At the r2SCAN with HSE06 band edges level, largely disordered BePb on amorphous HfSiO4 with 7 O/nm² between them (remark: a learned potential made the glass; doubtful) shows a hole barrier height of 4.165 eV.
According to DFT-HSE06, the (001) surface of Sc2GeO5 in C2/c (ending in half a plane of Sc over O, O, 2 O, Sc, GeO, GeO, Sc, 2 O, O, O and 2 Sc, from the bulk band edges) has a VBM depth below vacuum of 6.76 eV.
At the DFT-r2SCAN level, Nb4AuC2S in P-6m2 shows an asymmetry parameter η of the C EFG tensor of 0.00, a principal component of the electric field gradient at the sulfur site of 3.65 ×10²¹ V/m², an asymmetry parameter η of the S EFG tensor of 0.00, an absolute value of the nuclear quadrupole coupling constant of sulfur of 6.12 MHz and a highest ν$_{NQR}$(S) of 3.06 MHz.
At the DFT-r2SCAN level, Y3Se2S in P-3m1 shows an optical absorption per unit volume of a small spherical particle in water between 400 and 700 nm of 57 μm²/μm³ and an optical absorption per unit volume of a small spherical particle in water between 700 and 1350 nm of 4.1 μm²/μm³.
According to r2SCAN+rVV10, Ba$_{2}$BiMnSe$_{5}$ in Cmc2$_{1}$ has a distance between the nearest manganese and selenium atoms of 2.40 Å, a distance between the nearest bismuth and selenium atoms of 2.71 Å and a distance between the nearest barium and selenium atoms of 3.25 Å.
At the r2SCAN+SOC level, Bi$_{2}$WO$_{6}$ in Aea2 (-0.75% axial strain in the [010] direction) shows an E$_{strain}$ of 0.191 meV/atom and a uniaxial tensile stress (negative in compression) of -0.598 GPa.
At the r2SCAN with spin–orbit coupling level, electrons in Zr2Ru3Sb2 in R3m (remark: The undoped crystal's own electrons and holes change the coefficient by 10 μV/K or more up to 10¹⁹ per cm³ at 600 K and up to 10²⁰ at 900 K, and the second set's often at heavier doping and lower temperature too. Those values, of which some even have their sign reversed, hang on the gap, and on giving electrons and holes the same relaxation time. HSE06 gives these bands a gap of 1.15 eV) shows a thermopower at 300 K for a doping level of 1e+18 cm⁻³ of -794 uV/K, a thermopower at 300 K for a doping level of 1e+19 cm⁻³ of -595 uV/K, a thermopower at 300 K for a doping level of 1e+20 cm⁻³ of -398 uV/K and a thermopower at 300 K for a doping level of 1e+21 cm⁻³ of -210 uV/K.
According to DFT-r2SCAN, LuNi$_{2}$B$_{2}$ in C2/c has a principal component of the electric field gradient at the lutetium site of 14.8 ×10²¹ V/m², an asymmetry parameter η of the Lu EFG tensor of 0.01, an absolute value of the nuclear quadrupole coupling constant of lutetium of 1251 MHz, a highest ν$_{NQR}$(Lu) of 268 MHz, a principal component of the electric field gradient at the nickel site of 2.52 ×10²¹ V/m² and an asymmetry parameter η of the Ni EFG tensor of 0.87.
According to DFT-r2SCAN, CaNi$_{2}$Zn$_{2}$ in I4/mmm has a hyperbolic window width of 0.00 eV and an average interband ε₂ between 800 and 2500 nm of 47.
According to DFT-PBEsol, AgCuSn4 in P4/mmm (remark: without LO-TO splitting) has a highest phonon wavenumber at q = 0 (without LO–TO splitting) of 149 cm⁻¹.
At the r2SCAN shifted to the HSE06 gap level, Na3Ca2NbO6 in Fddd shows a refractive index in the long-wavelength limit of 1.86, a high-frequency relative permittivity of 3.45, an index of refraction at 589 nm of 1.90, a long-wavelength birefringence of 0.025, a birefringence at a wavelength of 589 nm of 0.026 and a reciprocal dispersive power of 32.
At the r2SCAN with HSE06 band edges level, $\mathrm{Sm_{Sr}}$ in SrWO$_{4}$ in P4/nbm (remark: further charges may be stable) shows a ZPL for capture of a valence-band hole (initial charge state 0) of 4.23 eV, a Franck–Condon shift for hole capture at charge 0 of 1.03 eV, a mean energy of the phonons coupled to hole capture by a centre of charge 0 of 81 meV, a lower limit on the Huang–Rhys factor for hole capture by a center of charge 0 of 12.7, a ΔE$_{b}$ (classical, nonradiative hole capture, q = 0) of 2.49 eV and a peak emission energy E$_{em}$ for hole capture at charge 0 (if radiative) of 3.20 eV.
At the vdW-DF3-opt1 level, ZnMoO4 in I41/a shows a frequency of the lowest Γ-point optical mode (negative values denote imaginary frequencies) of -72.29 cm⁻¹.
At the DFT (LDA) level, r-BN (+4.5% shear deformation between [1$\bar{1}$00] and [11$\bar{2}$0]) shows an electron effective mass m* of 0.49 m_e.
According to PBEsol+DMFT, Fe$_{5}$Al$_{3}$ in Im$\bar{3}$m has a largest local d moment surviving at long times in the paramagnet of 2.329 μ_B and a highest instantaneous on-site magnetic moment of the d electrons of 2.619 μ_B.
At the HSE06 with spin–orbit coupling level, conduction electrons in KMo$_{3}$Se$_{3}$ in P6$_{3}$/m shows a thermopower at 300 K for a doping level of 1e+18 cm⁻³ of -2 uV/K, a thermopower at 300 K for a doping level of 1e+19 cm⁻³ of -7 uV/K and a thermopower at 300 K for a doping level of 1e+21 cm⁻³ of -17 uV/K.
According to DD-RSH-CAM+SOC, Sr$_{3}$Bi$_{2}$S$_{4}$Te$_{2}$ in R$\bar{3}$m has a theoretical E$_{g}$ of 0.81 eV.
According to DFT-HSE06, AgTa(PO4)2 in C2/m has a theoretical E$_{g}$ of 3.86 eV.
At the HSE06 with spin–orbit coupling level, electrons in Sr2IrNbO6 in C2/m shows a thermopower at 300 K for a doping level of 1e+18 cm⁻³ of -600 uV/K, a thermopower at 300 K for a doping level of 1e+19 cm⁻³ of -403 uV/K, a thermopower at 300 K for a doping level of 1e+20 cm⁻³ of -215 uV/K and a thermopower at 300 K for a doping level of 1e+21 cm⁻³ of -53 uV/K.
At the r2SCAN+rVV10 level, CsPdNpSe$_{3}$ in Cmcm shows an E$_{f}$ of -1.31 eV/atom.
At the r2SCAN+rVV10 level, AmTe2O5Br in I4/mmm shows an occupation n_6d per Am atom of 1.0, an Am 6d-band center vs. VBM (occupied states) of -4.54 eV, an occupation n_5f per Am atom of 6.2, an Am 5f-band center vs. VBM (occupied states) of -0.85 eV, an occupation n_5s per Te atom of 1.5 and a Te 5s-band center vs. VBM (occupied states) of -9.86 eV.
At the HSE06 with spin–orbit coupling level, conduction electrons in RbNaLi$_{6}$Si$_{2}$O$_{8}$ in C2/m shows a peak relaxation-time-normalized power factor at 300 K of 3.0 ×10¹⁰ W/(m K² s), a peak relaxation-time-normalized power factor at 600 K of 8.3 ×10¹⁰ W/(m K² s) and a peak relaxation-time-normalized power factor at 900 K of 15 ×10¹⁰ W/(m K² s).
At the r2SCAN+rVV10 level, Ra$_{2}$InSb$_{2}$F in P2$_{1}$2$_{1}$2$_{1}$ shows a minimum anti-site pair energy of 2.55 eV.
At the DFT-r2SCAN level, a dilute Ta solute on Y's site in YB4 in P4/mbm shows an enthalpy of solution at saturation of 3.20 eV and a volume change ΔV of -6.5 Å³ per solute atom.